Computed values

La₂Ni₄AuGe₃ in P4̄m2 by DFT-r2SCAN -> E above hull 48 meV/atom, cohesion energy 4.77 eV atom⁻¹, DOS(EF) 0.71 per eV per atom, bare Sommerfeld coefficient 16.7 mJ/(mol K²), crystallographic density Dx 8.81 g/cm3, heat of formation with spin-orbit effects included -0.619 eV atom⁻¹
NiRhCu₄ in P4/mmm by DFT-r2SCAN -> E above hull 58 meV/atom, cohesion energy 4.22 eV atom⁻¹, DOS(EF) 0.63 per eV per atom, bare Sommerfeld coefficient 8.94 mJ/(mol K²), crystallographic density Dx 9.80 g/cm3
ThNb₃O₉ in P2₁/m by DFT-r2SCAN -> E above hull 32 meV/atom, cohesion energy 7.05 eV atom⁻¹, DOS(EF) 0.10 per eV per atom, bare Sommerfeld coefficient 3.1 mJ/(mol K²), crystallographic density Dx 6.39 g/cm3, heat of formation with spin-orbit effects included -3.144 eV atom⁻¹
YPd₆Au₂ in P4₂/mnm by DFT-r2SCAN -> E above hull 0.0 meV/atom, cohesion energy 4.41 eV atom⁻¹, DOS(EF) 0.39 per eV per atom, bare Sommerfeld coefficient 8.28 mJ/(mol K²), crystallographic density Dx 12.54 g/cm3, heat of formation with spin-orbit effects included -0.466 eV atom⁻¹
Ag₄Sb₃Se₈ in R3̄m by r2SCAN+rVV10 -> E above hull 74 meV/atom, cohesion energy 2.97 eV atom⁻¹, DOS(EF) 0.61 per eV per atom, bare Sommerfeld coefficient 21.6 mJ/(mol K²), crystallographic density Dx 6.31 g/cm3, heat of formation with spin-orbit effects included -0.123 eV atom⁻¹
NdMgNi₄H₄ in Pmn2₁ by DFT-r2SCAN -> E above hull 78 meV/atom, DOS(EF) 0.20 per eV per atom, bare Sommerfeld coefficient 4.6 mJ/(mol K²), crystallographic density Dx 6.74 g/cm3, total moment (4f moments not included) 0.00 μB per formula unit
La₂MnAgC in P4/mmm by DFT-r2SCAN -> E above hull 7 meV/atom, cohesion energy 4.55 eV atom⁻¹, DOS(EF) 0.66 per eV per atom, bare Sommerfeld coefficient 7.75 mJ/(mol K²), crystallographic density Dx 6.64 g/cm3
CsAg3VS4 in P-43m by r2SCAN+rVV10 -> E above hull 104 meV/atom, cohesion energy 3.69 eV atom⁻¹, DOS(EF) 0.09 per eV per atom, bare Sommerfeld coefficient 1.80 mJ/(mol K²), crystallographic density Dx 4.31 g/cm3
BaCuSb₂Te₄ in Cmcm by r2SCAN+rVV10 -> E above hull 105 meV/atom, cohesion energy 3.25 eV atom⁻¹, DOS(EF) 0.19 per eV per atom, bare Sommerfeld coefficient 3.68 mJ/(mol K²), crystallographic density Dx 6.30 g/cm3, heat of formation with spin-orbit effects included -0.501 eV atom⁻¹
Ca₂IrCu₃Ge₄ in P4̄m2 by DFT-r2SCAN -> E above hull 63 meV/atom, cohesion energy 4.28 eV atom⁻¹, DOS(EF) 0.36 per eV per atom, bare Sommerfeld coefficient 8.5 mJ/(mol K²), crystallographic density Dx 7.19 g/cm3, heat of formation with spin-orbit effects included -0.429 eV atom⁻¹
Ta₄V₉ in R3̄m by DFT-r2SCAN -> E above hull 69 meV/atom, cohesion energy 5.74 eV atom⁻¹, DOS(EF) 0.97 per eV per atom, bare Sommerfeld coefficient 29.6 mJ/(mol K²), crystallographic density Dx 10.1 g/cm3, heat of formation with spin-orbit effects included -0.060 eV atom⁻¹
NiCu7Zn4 in P-1 by DFT-r2SCAN -> E above hull 36 meV/atom, cohesion energy 3.22 eV atom⁻¹, DOS(EF) 0.32 per eV per atom, bare Sommerfeld coefficient 9.2 mJ/(mol K²), crystallographic density Dx 8.83 g/cm3
TaMn2Ga5 in I4/mmm by DFT-r2SCAN -> E above hull 62 meV/atom, cohesion energy 3.74 eV atom⁻¹, DOS(EF) 0.41 per eV per atom, bare Sommerfeld coefficient 7.68 mJ/(mol K²), crystallographic density Dx 9.03 g/cm3, heat of formation with spin-orbit effects included -0.162 eV atom⁻¹
La₂Ni₄ZnSb₃ in P4̄m2 by DFT-r2SCAN -> E above hull 18 meV/atom, cohesion energy 4.27 eV atom⁻¹, DOS(EF) 0.51 per eV per atom, bare Sommerfeld coefficient 12.0 mJ/(mol K²), crystallographic density Dx 8.10 g/cm3, heat of formation with spin-orbit effects included -0.708 eV atom⁻¹
MgZr2Au6 in C2/m by DFT-r2SCAN -> E above hull 35 meV/atom, cohesion energy 4.33 eV atom⁻¹, DOS(EF) 0.38 per eV per atom, bare Sommerfeld coefficient 8.01 mJ/(mol K²), crystallographic density Dx 13.85 g/cm3, heat of formation with spin-orbit effects included -0.612 eV atom⁻¹
Pd₃CuBe₂ in P4/mmm by DFT-r2SCAN -> E above hull 0.0 meV/atom, cohesion energy 4.43 eV atom⁻¹, DOS(EF) 0.23 per eV per atom, bare Sommerfeld coefficient 3.24 mJ/(mol K²), crystallographic density Dx 9.39 g/cm3
Sc₆RuRh₅ in Cmmm by DFT-r2SCAN -> E above hull 0.0 meV/atom, cohesion energy 5.82 eV atom⁻¹, DOS(EF) 0.24 per eV per atom, bare Sommerfeld coefficient 6.7 mJ/(mol K²), crystallographic density Dx 7.44 g/cm3
ordered Hf₁.₅Zr₀.₅Si in Fmm2 by DFT-r2SCAN -> E above hull 3 meV/atom, cohesion energy 6.48 eV atom⁻¹, DOS(EF) 0.40 per eV per atom, bare Sommerfeld coefficient 2.85 mJ/(mol K²), crystallographic density Dx 10.08 g/cm3, heat of formation with spin-orbit effects included -0.797 eV atom⁻¹
BaNi₂Rh in Pmmn by DFT-r2SCAN -> E above hull 58 meV/atom, cohesion energy 4.25 eV atom⁻¹, DOS(EF) 0.65 per eV per atom, bare Sommerfeld coefficient 6.08 mJ/(mol K²), crystallographic density Dx 7.17 g/cm3
NbPd₉Au₂ in P4/mmm by DFT-r2SCAN -> E above hull 27 meV/atom, cohesion energy 4.41 eV atom⁻¹, DOS(EF) 0.77 per eV per atom, bare Sommerfeld coefficient 21.8 mJ/(mol K²), crystallographic density Dx 12.92 g/cm3, heat of formation with spin-orbit effects included -0.230 eV atom⁻¹
BaCd₂BiSb in P3m1 by r2SCAN+rVV10 -> E above hull 3 meV/atom, cohesion energy 2.65 eV atom⁻¹, DOS(EF) 0.018 per eV per atom, bare Sommerfeld coefficient 0.20 mJ/(mol K²), crystallographic density Dx 6.96 g/cm3, heat of formation with spin-orbit effects included -0.603 eV atom⁻¹
GdRu₂SiC in Cmcm by DFT-r2SCAN -> E above hull 0.0 meV/atom, cohesion energy 6.44 eV atom⁻¹, DOS(EF) 0.44 per eV per atom, bare Sommerfeld coefficient 5.25 mJ/(mol K²), crystallographic density Dx 8.78 g/cm3
CaCu₄Ag in F4̄3m by DFT-r2SCAN -> E above hull 24 meV/atom, cohesion energy 3.53 eV atom⁻¹, DOS(EF) 0.45 per eV per atom, bare Sommerfeld coefficient 6.36 mJ/(mol K²), crystallographic density Dx 7.44 g/cm3
AlZr₄N₃ in P6₃/mmc by DFT-r2SCAN -> E above hull 22 meV/atom, cohesion energy 6.67 eV atom⁻¹, DOS(EF) 0.24 per eV per atom, bare Sommerfeld coefficient 4.64 mJ/(mol K²), crystallographic density Dx 6.34 g/cm3
Sr₅Si₃ in I4/mcm by DFT-r2SCAN -> E above hull 2 meV/atom, cohesion energy 3.35 eV atom⁻¹, DOS(EF) 0.30 per eV per atom, bare Sommerfeld coefficient 5.60 mJ/(mol K²), crystallographic density Dx 3.36 g/cm3
Ti₄ZnSi₇ in I4̄m2 by DFT-r2SCAN -> E above hull 33 meV/atom, cohesion energy 4.92 eV atom⁻¹, DOS(EF) 0.37 per eV per atom, bare Sommerfeld coefficient 10.6 mJ/(mol K²), crystallographic density Dx 4.38 g/cm3
TiV₂Co₉ in P4/mmm by DFT-r2SCAN -> E above hull 39 meV/atom, cohesion energy 4.79 eV atom⁻¹, DOS(EF) 0.77 per eV per atom, bare Sommerfeld coefficient 21.7 mJ/(mol K²), crystallographic density Dx 8.49 g/cm3
Ca₂BiSb₂ in Immm by r2SCAN+rVV10 -> E above hull 43 meV/atom, cohesion energy 3.34 eV atom⁻¹, DOS(EF) 0.44 per eV per atom, bare Sommerfeld coefficient 5.15 mJ/(mol K²), crystallographic density Dx 5.90 g/cm3, heat of formation with spin-orbit effects included -0.830 eV atom⁻¹
Ca3PtGe3 in C2/m by DFT-r2SCAN -> E above hull 0.0 meV/atom, cohesion energy 4.23 eV atom⁻¹, DOS(EF) 0.27 per eV per atom, bare Sommerfeld coefficient 4.48 mJ/(mol K²), crystallographic density Dx 5.63 g/cm3, heat of formation with spin-orbit effects included -0.861 eV atom⁻¹
Ba4TaP4 in P42/nmc by r2SCAN+rVV10 -> E above hull 70 meV/atom, cohesion energy 4.65 eV atom⁻¹, DOS(EF) 0.26 per eV per atom, bare Sommerfeld coefficient 5.49 mJ/(mol K²), crystallographic density Dx 4.92 g/cm3, heat of formation with spin-orbit effects included -1.158 eV atom⁻¹
Tl2O3 in Ia-3 by DFT-r2SCAN -> E above hull 0.0 meV/atom, cohesion energy 3.32 eV atom⁻¹, DOS(EF) 0.05 per eV per atom, bare Sommerfeld coefficient 0.55 mJ/(mol K²), crystallographic density Dx 10.18 g/cm3, heat of formation with spin-orbit effects included -0.744 eV atom⁻¹ [experiment: cohesive energy 3.12 eV per atom (heats of formation), density 10.19 g/cm³, formation enthalpy -390.6 kJ/mol, or -0.8097 eV/atom (298 K)]
LaYNiCu in Amm2 by DFT-r2SCAN -> E above hull 24 meV/atom, cohesion energy 4.39 eV atom⁻¹, DOS(EF) 0.88 per eV per atom, bare Sommerfeld coefficient 8.32 mJ/(mol K²), crystallographic density Dx 6.50 g/cm3